Calculated properties

According to DFT (r2SCAN), MnFeGa intermetallic (Pnma) has a magnetic moment per formula unit of 5.74 μB.
At the DFT (r2SCAN) level, Zr12AgAl3 intermetallic (P4/mmm) shows a magnetic moment per formula unit of 0.00 μB.
At the hybrid DFT (HSE06) level, AlMgGdSiN4 (I-4) (remark: the magnetic order is undecided) shows a total spin moment of 0.00 μB per formula unit.
According to r²SCAN+rVV10, the strontium copper thorium selenide Sr2Cu2ThSe5 (C2/m) has a magnetic moment of 0.00 μB per formula unit.
At the DFT (r2SCAN) level, Bi7Ga16MoS32 (I4) (remark: the magnetic order is undecided) shows a total magnetic moment per formula unit of 3.00 μB.
At the DFT (PBEsol) level, Gd4O4SeS (C2/m) (remark: another spin order may be lower) shows a net magnetisation of 28.0 μB per formula unit.
At the DFT (r2SCAN) level, SrTi7Al24 intermetallic (P4/mmm) shows a net moment of 0.00 μB/formula unit.
At the DFT (r2SCAN) level, CsNaWO4 (I-4) shows a total magnetic moment of 0.00 μB per formula unit.
According to r²SCAN+rVV10, the barium cadmium zinc phosphide BaCdZnP2 (P3m1) has a total magnetic moment of 0.00 μB per formula unit.
At the DFT (PBEsol) level, the indium lead iron chloride In2PbFeCl6 (R-3) (remark: another spin order may be lower) shows a total spin moment of 4.0 μB per formula unit.
According to PBE+U, the titanium vanadium oxide TiVO3 (R3c) has a net moment per formula unit of 0.00 μB.
At the DFT (PBEsol) level, MgFe2 intermetallic (P63/mmc) shows a total spin moment of 3.27 μB/formula unit.
According to hybrid DFT (HSE06), Nb2TiCN2 (P3m1) has a net magnetisation of 0.27 μB per formula unit.
At the DFT (r2SCAN) level, the cesium lutetium oxide CsLuO2 (P21/m) shows a total magnetic moment per formula unit of 0.00 μB.
At the r²SCAN+rVV10 level, brucite (MgO2H2) shows a total spin moment per formula unit of 0.00 μB.
According to OFR2, the iron oxide FeO (Cmcm) has a net magnetic moment of 0.00 μB/formula unit.
At the DFT (PBEsol) level, AuCoSe2 (Amm2) (remark: doubtful; another spin order may be lower) shows a net moment m per formula unit of 1.55 μ_B.
According to DFT (r2SCAN), Pr4SbTe3 (I4/mmm) (remark: 4f moments left out) has a total magnetic moment of 0.00 μB/formula unit.
According to DFT (r2SCAN), the calcium gadolinium silver oxide Ca8Gd15AgO32 (C2/m) (remark: the magnetic order is undecided) has a total spin moment of 7.00 μB per formula unit.
At the DFT (r2SCAN) level, Cu2Ge(PO4)2(OH)2·4H2O (P21/c) shows a net moment per formula unit of 0.00 μB.
At the DFT (r2SCAN) level, the lithium niobium manganese hydride Li6Nb4Mn5H30 (I-4) shows a net magnetisation of 0.00 μB per formula unit.
According to r²SCAN+U, the lithium cobalt chloride Li5CoCl8 (Cmmm) has a net moment per formula unit of 0.00 μB.
At the r²SCAN+rVV10 level, the copper plutonium bromide CuPuBr5 (C2/c) shows a total magnetic moment per formula unit of 4.00 μB.
According to r²SCAN+D3, C14 Laves phase NbFe2 (P63/mmc) has a magnetic moment per formula unit of 4.4 μB.